| formula | space group | case | method | remark | result |
|---|---|---|---|---|---|
| CeFrCl₅ | Immm, no. 71 | - | r²SCAN+U | - | formation enthalpy -2.22 eV/atom |
| Pd₃MgO₆ | Cmmm, no. 65 | substitutional copper impurity at the palladium site (Cu_Pd) (6-fold site), 1 out of 12 | DFT (r2SCAN) | doubtful: the moment doesn't fit the electron count, so bands are partly filled on this k-mesh | net magnetic moment of the simulation cell (spin only) 1.5 Bohr magnetons; highest spin magnetic moment among all atomic sites 0.926 Bohr magnetons |
| Ta₂Ti₄Ge₅ | Ibam, no. 72 | - | DFT (r2SCAN) | - | imaginary part of the interband dielectric function at 0.5 eV 64; imaginary part of the interband dielectric function at 0.75 eV 47; imaginary part of the interband dielectric function at 1 eV 35; imaginary part of the interband dielectric function at 1.25 eV 28; imaginary part of the interband dielectric function at 1.5 eV 24; imaginary part of the interband dielectric function at 2 eV 23 |
| BaGe₂O₅ | Cmce, no. 64 | - | DFT (r2SCAN) | - | rate of change of the top mode's frequency with pressure 3.9 cm-1/GPa; Gruneisen parameter of the highest phonon mode 0.46; γ_min for phonon modes with ω ≥ 50 cm-1 0.42; K 105 GPa |
| Pd₁₂FeMn₃ | P4/mmm, no. 123 | - | DFT (r2SCAN) | - | Fe–Pd nearest-neighbor distance 2.71 Å; shortest Pd–Pd distance 2.71 Å; Mn–Pd nearest-neighbor distance 2.75 Å |
| Sc₀.₅In₁.₅O₃ | Ia-3, no. 206 | random mixed crystal | hybrid DFT (HSE06) | - | bandgap calculated with spin–orbit coupling (SOC) 3.49 eV |
| Y₂SrO₄ | Fd-3m, no. 227 | antisite strontium on the yttrium sublattice (Sr_Y) | r²SCAN with HSE06 band edges | further charges may be stable | full width at half maximum of the emission band at 300 K for electron capture at charge 0 0.56 eV |
| C₁₃H₁₀N₄O₅ | C2, no. 5 | at a pressure of 1 GPa | r²SCAN+D3(BJ)-ATM | doubtful | electron band mass 3.26 m0 |
| GaHf₂N | P6₃/mmc, no. 194 | - | DFT (r2SCAN) | - | plasma frequency ω_p 4.38 eV; rms band velocity at the Fermi level 6.17 ×10⁵ m/s; product of electrical resistivity ρ and carrier mean free path λ 16.4 ×10⁻¹⁶ Ω m²; lowest free-carrier plasma energy 3.77 eV; ω_p,max 4.65 eV; ρ_0λ along the best axis 15.3 ×10⁻¹⁶ Ω m² |
| ZrTi3Sb4 | R3 | (11-20) surface, ending in Sb over TiSb | DFT (r2SCAN) | - | work function φ 4.66 eV |
| Al₄Au₄Pd₃ | Immm, no. 71 | - | DFT (r2SCAN) | - | Fermi-level DOS projected onto Pd 4d orbitals (per eV per Pd atom) 0.19; Fermi-level DOS projected onto Au 5d orbitals (per eV per Au atom) 0.062; Fermi-level DOS projected onto Al 3p orbitals (per eV per Al atom) 0.31 |
| V₂Y₃N₆ | I4/mmm, no. 139 | - | DFT (r2SCAN) | - | mean interband ε″ (800–2500 nm) 3.5 |